Computed values

## ZnCuNb2 (P4/mmm)
r2SCAN meta-GGA results
orbital-resolved DOS at EF for Nb 4d (eV⁻¹ per Nb atom): 1.25
orbital-resolved DOS at EF for Cu 3d (eV⁻¹ per Cu atom): 0.27
orbital-resolved DOS at EF for Zn 3d (eV⁻¹ per Zn atom): 0.026

## Pt4HfSc3 (Pmmm)
r2SCAN meta-GGA results
orbital-resolved DOS at EF for Sc 3d (eV⁻¹ per Sc atom): 0.62
orbital-resolved DOS at EF for Hf 5d (eV⁻¹ per Hf atom): 0.68
orbital-resolved DOS at EF for Pt 5d (eV⁻¹ per Pt atom): 0.25

## NbTiGe2As2 (P4mm)
r2SCAN meta-GGA results
orbital-resolved DOS at EF for Ti 3d (eV⁻¹ per Ti atom): 0.58
orbital-resolved DOS at EF for Nb 4d (eV⁻¹ per Nb atom): 0.45
orbital-resolved DOS at EF for Ge 4s (eV⁻¹ per Ge atom): 0.014
orbital-resolved DOS at EF for Ge 4p (eV⁻¹ per Ge atom): 0.10
orbital-resolved DOS at EF for As 4s (eV⁻¹ per As atom): 0.012
orbital-resolved DOS at EF for As 4p (eV⁻¹ per As atom): 0.17

## Cr2SbS2 (P21/m)
r2SCAN meta-GGA results
orbital-resolved DOS at EF for Cr 3d (eV⁻¹ per Cr atom): 0.34
orbital-resolved DOS at EF for Sb 5s (eV⁻¹ per Sb atom): 0.008
orbital-resolved DOS at EF for Sb 5p (eV⁻¹ per Sb atom): 0.36
orbital-resolved DOS at EF for S 3p (eV⁻¹ per S atom): 0.14

## AgCu3 (C2/m)
r2SCAN meta-GGA results
orbital-resolved DOS at EF for Cu 3d (eV⁻¹ per Cu atom): 0.097
orbital-resolved DOS at EF for Ag 4d (eV⁻¹ per Ag atom): 0.052

## YAu4ZnAl2 (R-3m)
r2SCAN meta-GGA results
orbital-resolved DOS at EF for Y 4d (eV⁻¹ per Y atom): 0.72
orbital-resolved DOS at EF for Au 5d (eV⁻¹ per Au atom): 0.080
orbital-resolved DOS at EF for Zn 3d (eV⁻¹ per Zn atom): 0.007
orbital-resolved DOS at EF for Al 3p (eV⁻¹ per Al atom): 0.42

## TaHfCAs (P-6m2)
r2SCAN meta-GGA results
orbital-resolved DOS at EF for Hf 5d (eV⁻¹ per Hf atom): 0.18
orbital-resolved DOS at EF for Ta 5d (eV⁻¹ per Ta atom): 0.34
orbital-resolved DOS at EF for C 2p (eV⁻¹ per C atom): 0.029
orbital-resolved DOS at EF for As 4s (eV⁻¹ per As atom): 0.007
orbital-resolved DOS at EF for As 4p (eV⁻¹ per As atom): 0.037

## Ga9Pt4Sc11 (Cmmm)
r2SCAN meta-GGA results
orbital-resolved DOS at EF for Sc 3d (eV⁻¹ per Sc atom): 0.60
orbital-resolved DOS at EF for Pt 5d (eV⁻¹ per Pt atom): 0.12
orbital-resolved DOS at EF for Ga 4s (eV⁻¹ per Ga atom): 0.027
orbital-resolved DOS at EF for Ga 4p (eV⁻¹ per Ga atom): 0.23

## Mn2CrGa (P4/mmm)
r2SCAN meta-GGA results
orbital-resolved DOS at EF for Mn 3d (eV⁻¹ per Mn atom): 0.34
orbital-resolved DOS at EF for Cr 3d (eV⁻¹ per Cr atom): 0.78
orbital-resolved DOS at EF for Ga 4s (eV⁻¹ per Ga atom): 0.097
orbital-resolved DOS at EF for Ga 4p (eV⁻¹ per Ga atom): 0.24

## In2Pd2MgLi (P-3m1)
r2SCAN meta-GGA results
orbital-resolved DOS at EF for Pd 4d (eV⁻¹ per Pd atom): 0.17
orbital-resolved DOS at EF for In 5s (eV⁻¹ per In atom): 0.051
orbital-resolved DOS at EF for In 5p (eV⁻¹ per In atom): 0.38

## Dy2Ni3B6 (Cmmm)
r2SCAN meta-GGA results
orbital-resolved DOS at EF for Dy 5d (eV⁻¹ per Dy atom): 0.42
orbital-resolved DOS at EF for Ni 3d (eV⁻¹ per Ni atom): 0.48
orbital-resolved DOS at EF for B 2p (eV⁻¹ per B atom): 0.17

## NiPd3Cu4 (Immm)
r2SCAN meta-GGA results
orbital-resolved DOS at EF for Ni 3d (eV⁻¹ per Ni atom): 1.83
orbital-resolved DOS at EF for Pd 4d (eV⁻¹ per Pd atom): 0.50
orbital-resolved DOS at EF for Cu 3d (eV⁻¹ per Cu atom): 0.17

## PbPt (P63/mmc)
r2SCAN meta-GGA results
orbital-resolved DOS at EF for Pt 5d (eV⁻¹ per Pt atom): 0.30
orbital-resolved DOS at EF for Pb 6s (eV⁻¹ per Pb atom): 0.12
orbital-resolved DOS at EF for Pb 6p (eV⁻¹ per Pb atom): 0.43

## Sn2CuY2 (C2/m)
r2SCAN meta-GGA results
orbital-resolved DOS at EF for Y 4d (eV⁻¹ per Y atom): 0.67
orbital-resolved DOS at EF for Cu 3d (eV⁻¹ per Cu atom): 0.091
orbital-resolved DOS at EF for Sn 5s (eV⁻¹ per Sn atom): 0.022
orbital-resolved DOS at EF for Sn 5p (eV⁻¹ per Sn atom): 0.24

## UCe2Sr3As6 (C2/m)
r²SCAN+rVV10 results
orbital-resolved DOS at EF for As 4p (eV⁻¹ per As atom): 0.010

## AlCrMg14 (P-6m2)
r2SCAN meta-GGA results
orbital-resolved DOS at EF for Cr 3d (eV⁻¹ per Cr atom): 0.42
orbital-resolved DOS at EF for Al 3p (eV⁻¹ per Al atom): 0.45

## Y3ZrAl8 (R3m)
r2SCAN meta-GGA results
orbital-resolved DOS at EF for Y 4d (eV⁻¹ per Y atom): 0.63
orbital-resolved DOS at EF for Zr 4d (eV⁻¹ per Zr atom): 0.90
orbital-resolved DOS at EF for Al 3p (eV⁻¹ per Al atom): 0.14

## IrRh2Co (Cm)
r2SCAN meta-GGA results
orbital-resolved DOS at EF for Co 3d (eV⁻¹ per Co atom): 1.18
orbital-resolved DOS at EF for Rh 4d (eV⁻¹ per Rh atom): 0.83
orbital-resolved DOS at EF for Ir 5d (eV⁻¹ per Ir atom): 0.82

## Au2Pd7La3 (R-3m)
r2SCAN meta-GGA results
orbital-resolved DOS at EF for La 5d (eV⁻¹ per La atom): 0.65
orbital-resolved DOS at EF for La 4f (eV⁻¹ per La atom): 0.077
orbital-resolved DOS at EF for Pd 4d (eV⁻¹ per Pd atom): 0.20
orbital-resolved DOS at EF for Au 5d (eV⁻¹ per Au atom): 0.074

## Zn2Cu2Ba (C2/c)
r2SCAN meta-GGA results
orbital-resolved DOS at EF for Ba 5d (eV⁻¹ per Ba atom): 0.86
orbital-resolved DOS at EF for Cu 3d (eV⁻¹ per Cu atom): 0.076
orbital-resolved DOS at EF for Zn 3d (eV⁻¹ per Zn atom): 0.008

## Sn2Rh4Sr (P42/mnm)
r2SCAN meta-GGA results
orbital-resolved DOS at EF for Sr 4d (eV⁻¹ per Sr atom): 0.17
orbital-resolved DOS at EF for Rh 4d (eV⁻¹ per Rh atom): 0.53
orbital-resolved DOS at EF for Sn 5s (eV⁻¹ per Sn atom): 0.039
orbital-resolved DOS at EF for Sn 5p (eV⁻¹ per Sn atom): 0.23

## Ir6Ca4O19 (I23)
r2SCAN meta-GGA results
orbital-resolved DOS at EF for Ca 3d (eV⁻¹ per Ca atom): 0.021
orbital-resolved DOS at EF for Ir 5d (eV⁻¹ per Ir atom): 0.51
orbital-resolved DOS at EF for O 2p (eV⁻¹ per O atom): 0.12

## AgIrSc2 (Fm-3m)
r2SCAN meta-GGA results
orbital-resolved DOS at EF for Sc 3d (eV⁻¹ per Sc atom): 0.56
orbital-resolved DOS at EF for Ir 5d (eV⁻¹ per Ir atom): 0.25
orbital-resolved DOS at EF for Ag 4d (eV⁻¹ per Ag atom): 0.076

## Al6HfSc (P4/mmm)
r2SCAN meta-GGA results
orbital-resolved DOS at EF for Sc 3d (eV⁻¹ per Sc atom): 0.42
orbital-resolved DOS at EF for Hf 5d (eV⁻¹ per Hf atom): 0.47
orbital-resolved DOS at EF for Al 3p (eV⁻¹ per Al atom): 0.14